Task: estimate the r2SCAN meta-GGA result for double perovskite NaLa2TaO6.
Answer: shortest La–neighbor distance in the first coordination shell 2.369 Å and longest La bond length in the first coordination shell 2.826 Å